{"compound": "TaSi2(10-10)/CaZrO3(001) interface", "method": "r2SCAN+rVV10", "remark": "this method failed a lab check: work of separation", "work of separation (WoS) [J m-2]": 1.78}
{"compound": "I4/mcm Ta2Si(112) on P-3m1 PtSe2(0001)", "method": "r2SCAN+rVV10", "work of separation (WoS) [J m-2]": 2.03, "minimum interfacial distance [Å]": 2.55, "ΔΦ (Ta2Si relative to PtSe2) [eV]": -1.21}
{"compound": "TmN(100)/TiO2(100) [P4_2/mnm] interface", "method": "r2SCAN+rVV10", "work of separation (WoS) [J m-2]": 0.733, "minimum interfacial distance [Å]": 2.30, "interface dipole barrier [eV]": -1.57}
{"compound": "Ag(100)/CaO2(001) interface", "method": "r2SCAN+rVV10", "remark": "this method failed a lab check: work of separation", "work of separation (WoS) [J m-2]": 1.17}
{"compound": "P63/mmc AuSn(10-11) on I41/amd MoB(001)", "method": "r2SCAN+rVV10", "work of separation (WoS) [J m-2]": 2.24, "minimum interfacial distance [Å]": 2.46, "ΔΦ (AuSn relative to MoB) [eV]": -0.30}
{"compound": "CaNb2O4(100)/CuGaSe2(101) interface", "method": "r2SCAN+rVV10", "work of separation (WoS) [J m-2]": 0.992, "minimum interfacial distance [Å]": 2.60, "interface dipole barrier [eV]": -0.769}
{"compound": "Sr2Sn(100)/InBO3(10-11) interface", "method": "r2SCAN+rVV10", "work of separation (WoS) [J m-2]": 1.89, "minimum interfacial distance [Å]": 2.36, "interface dipole barrier [eV]": -1.31}
{"compound": "ThN(100)/ScAs(100) interface", "method": "r2SCAN+rVV10", "work of separation (WoS) [J m-2]": 1.46, "minimum interfacial distance [Å]": 2.62, "ΔΦ (ThN relative to ScAs) [eV]": -1.83}
{"compound": "P-4m2 InGaP2(001) [zincblende (100)] on I-42d ZnSnP2(100), fit 2", "method": "r2SCAN+rVV10", "interfacial separation energy per unit area [J m-2]": 2.35, "minimum distance across the interface [Å]": 2.36}
{"compound": "HoAs(100)/cubic CdSe(100) interface", "method": "r2SCAN+rVV10", "remark": "this method failed a lab check: work of separation", "work of separation (WoS) [J m-2]": 0.63}
{"compound": "IrO2(100)/Bi(01-12) interface", "method": "r2SCAN+rVV10", "work of separation (WoS) [J m-2]": 1.75, "minimum interfacial distance [Å]": 2.20, "ΔΦ (IrO2 relative to Bi) [eV]": 2.15}
{"compound": "Nb2Se(001)/Cu(100) interface, coincidence cell 2", "method": "r2SCAN+rVV10", "work of separation (WoS) [J m-2]": 1.64, "minimum interfacial distance [Å]": 2.52, "ΔΦ (Nb2Se relative to Cu) [eV]": -0.893}
{"compound": "NbSe3(10-1)/trigonal La2O3(0001) interface", "method": "r2SCAN+rVV10", "remark": "this method failed a lab check: work of separation", "work of separation (WoS) [J m-2]": 0.35}
{"compound": "Fm-3m CrN(100) on Pca21 PtGeSe(100), fit 3", "method": "r2SCAN+rVV10", "work of separation (WoS) [J m-2]": 1.48, "minimum interfacial distance [Å]": 1.96, "interface dipole barrier [eV]": -0.902}
{"compound": "ZrN(100)/LaCd(100) interface, coincidence cell 2", "method": "r2SCAN+rVV10", "work of separation (WoS) [J m-2]": 1.59, "minimum interfacial distance [Å]": 2.65, "ΔΦ (ZrN relative to LaCd) [eV]": -0.643}
{"compound": "I-4 InPS4(100) on P42/mnm TiO2(100)", "method": "r2SCAN+rVV10", "work of separation (WoS) [J m-2]": 0.380, "minimum interfacial distance [Å]": 2.14, "interface dipole barrier [eV]": -0.306}